First-principles data

According to r2SCAN meta-GGA, Y2Au5Al8Si2 [Cmmm, no. 65] has a nearest-neighbour spacing d(Si–Si) of 2.39 angstrom, a first-neighbor distance r(Au–Si) of 2.41 angstrom, a first-neighbor distance r(Au–Al) of 2.57 angstrom and a first-neighbor distance r(Y–Si) of 3.08 angstrom.

At the r2SCAN meta-GGA level, Ni5Si3 [P63/mcm] shows a density of 7.05 g/cc, an energy relative to competing phases of 38 meV atom⁻¹, a cohesive energy of the solid of 5.14 eV/atom and a N(EF) of 0.38 per eV per atom.

According to r2SCAN+rVV10, C8H7CuF3N4O4S [Cc, no. 9] has a ΔE_hull of 299 meV atom⁻¹, a cohesive energy of the solid of 4.75 eV/atom and a density of 2.17 g/cc.

At the HSE06 hybrid DFT level, vanadium substituting for Pd in Ca2PdO4 [Pbam, no. 55] shows a (+/0) thermodynamic transition level above the valence band edge of 1.14 eV and a (+/0) thermodynamic transition level below the conduction band edge of 1.30 eV.

At the r2SCAN meta-GGA level, SrLa3V4O16 [P-4m2, no. 115] shows a ρ × λ (worst axis) of 95.4 ×10⁻¹⁶ Ω m² and a degree of transport spin polarisation of -99 %.

Experimentally, PbHfO3 (perovskite) has a static permittivity of 100. At the PBEsol+U level, PbHfO3 [Ima2, no. 46] shows a static dielectric constant ε0 of 30.0.

At the DFT-LDA level, Mg2Cd2Zn2Se5S [C2] shows a calculated electronic band gap of 1.11 eV.

According to r2SCAN meta-GGA, the (100) surface of Hf3Ti2Nb5O15N5 [P21] has a surface energy γ of 1.39 J m⁻².

At the r2SCAN+rVV10 level, MnS2 [C2/m, no. 12] shows an electron m* (∥ b) of 0.55 m_0, an electron mass 15° off the c-axis of 1.5 m_0 and an electron effective mass m* along a direction tilted 15° from the reciprocal axis a* of 7.0 m_0.

According to r2SCAN meta-GGA, CuAg2Au6 [C2/m, no. 12] has an unscreened free-carrier plasma energy ħω_p of 7.75 eV, a minimum unscreened plasma energy over polarizations of 7.02 eV, a −ε′/ε″ (633 nm) of 3.1, a percentage of solar radiation absorbed by an opaque slab of 20 %, a visible transmittance T_vis at a film thickness of 10 nm of 53 % and a hyperbolic bandwidth of 0.00 eV.

At the HSEsol level, a sheet of ZrSeHI (bilayer, parallel stacking, Se over Zr) shows a calculated min. direct gap of 0.991 eV.

According to r2SCAN meta-GGA, Pd12Au3Al [P4/mmm, no. 123] has a ρ × λ (worst axis) of 9.42 ×10⁻¹⁶ Ω m² and a degree of transport spin polarisation of 3 %.